{"compound": "ordered W0.75Mo0.25Se1.5S0.5", "space_group": "P3m1", "method": "r²SCAN+rVV10", "elastic constant C11 [GPa]": 212, "elastic constant C12 [GPa]": 46.7, "elastic constant C13 [GPa]": 10.9, "elastic constant C33 [GPa]": 49.1, "elastic constant C44 [GPa]": 16.0, "elastic constant C14 [GPa]": 0.0}
{"compound": "As5La", "space_group": "P2_1/m", "method": "DFT (r2SCAN)", "elastic constant C44 [GPa]": 19.3, "elastic constant C55 [GPa]": 28.1, "elastic constant C66 [GPa]": 29.4, "elastic constant C15 [GPa]": -11.3, "elastic constant C25 [GPa]": -1.1, "elastic constant C35 [GPa]": -18.2}
{"compound": "Cu2ZnSiTeSe3", "space_group": "Cm", "method": "DFT (r2SCAN)", "elastic constant C44 [GPa]": 41.9, "elastic constant C55 [GPa]": 41.1, "elastic constant C66 [GPa]": 19.3, "elastic constant C15 [GPa]": 0.1, "elastic constant C25 [GPa]": -0.7, "elastic constant C35 [GPa]": 0.3}
{"compound": "GaMg2N4P", "space_group": "Pmn2_1", "method": "DFT (r2SCAN)", "elastic constant C11 [GPa]": 334, "elastic constant C12 [GPa]": 95.6, "elastic constant C13 [GPa]": 79.9, "elastic constant C22 [GPa]": 319, "elastic constant C23 [GPa]": 108, "elastic constant C33 [GPa]": 322}
{"compound": "K2O4Rb2Ru", "space_group": "C2/m", "method": "DFT (r2SCAN)", "elastic constant C11 [GPa]": 53.8, "elastic constant C12 [GPa]": 21.9, "elastic constant C13 [GPa]": 25.3, "elastic constant C22 [GPa]": 87.8, "elastic constant C23 [GPa]": 14.9, "elastic constant C33 [GPa]": 72.8}
{"compound": "C12H18Dy2N2NiO20", "space_group": "P-1", "method": "r²SCAN+U+rVV10", "elastic constant C44 [GPa]": 3.8, "elastic constant C55 [GPa]": 13.6, "elastic constant C66 [GPa]": 13.6, "elastic constant C14 [GPa]": 0.5, "elastic constant C15 [GPa]": -10.6, "elastic constant C16 [GPa]": -14.3}
{"compound": "La5NO2S4", "space_group": "C2/m", "method": "DFT (r2SCAN)", "elastic constant C44 [GPa]": 41.8, "elastic constant C55 [GPa]": 41.0, "elastic constant C66 [GPa]": 42.8, "elastic constant C15 [GPa]": -13.0, "elastic constant C25 [GPa]": 1.1, "elastic constant C35 [GPa]": -3.1}
{"compound": "thallium metaphosphate", "space_group": "P-42_1c", "method": "DFT (r2SCAN)", "elastic constant C11 [GPa]": 43.9, "elastic constant C12 [GPa]": 15.0, "elastic constant C13 [GPa]": 19.8, "elastic constant C33 [GPa]": 35.1, "elastic constant C44 [GPa]": 3.1, "elastic constant C66 [GPa]": 14.8}
{"compound": "C14H13NO2", "space_group": "P-1", "method": "r²SCAN+rVV10", "elastic constant C11 [GPa]": 12.7, "elastic constant C12 [GPa]": 7.7, "elastic constant C13 [GPa]": 10.0, "elastic constant C22 [GPa]": 20.4, "elastic constant C23 [GPa]": 10.6, "elastic constant C33 [GPa]": 15.2}
{"compound": "Ca3Al3N5", "space_group": "P-1", "method": "DFT (r2SCAN)", "elastic constant C24 [GPa]": 3.2, "elastic constant C25 [GPa]": -6.3, "elastic constant C26 [GPa]": 27.8, "elastic constant C34 [GPa]": 10.6, "elastic constant C35 [GPa]": -38.7, "elastic constant C36 [GPa]": 3.5}
{"compound": "Sc6AgTe2", "space_group": "Pnma", "method": "DFT (r2SCAN)", "elastic constant C11 [GPa]": 124, "elastic constant C12 [GPa]": 56.2, "elastic constant C13 [GPa]": 43.0, "elastic constant C22 [GPa]": 104, "elastic constant C23 [GPa]": 46.3, "elastic constant C33 [GPa]": 125}
{"compound": "F6Mn2Sr", "space_group": "C2/m", "method": "r²SCAN+U", "elastic constant C44 [GPa]": 26.4, "elastic constant C55 [GPa]": 30.6, "elastic constant C66 [GPa]": 6.2, "elastic constant C15 [GPa]": 2.3, "elastic constant C25 [GPa]": 5.3, "elastic constant C35 [GPa]": -10.1}